Computed values

r2SCAN gives TaMoB2 (space group Amm2) a real part of the dielectric function at 633 nm of 0.04 and an absorptive part ε2 of the complex permittivity for 633 nm light of 17.